Computed values

Compound & Symmetry & Method & Shortest Se–X distance (X in the first shell) [angstrom] & First-shell Se bond distance (max.) [angstrom] \\
\hline
Li2Ga2S3Se & C2, #5 & DFT (r2SCAN) & 2.397 & 2.534 \\